Task: estimate the hybrid DFT (HSE06) result for tetragonal BiCuIn2Te2 (space group No. 119).
Answer: cell volume V (12 atoms) 397.4 Å³

Q: What does r²SCAN+rVV10 give for orthorhombic Rb2CuPS4 (space group No. 70)?
A: The cell volume V is 1681 Å³ and the number of atoms in the cell is 64.

Q: What does DFT (r2SCAN) give for hexagonal Mn6GaGe (space group No. 187)?
A: The unit cell volume (Z = 1) is 110.6 Å³.

Task: estimate the DFT (r2SCAN) result for BaNiScS3 (space group P-1).
Answer: cell volume 265.3 Å³ and number of formula units Z 2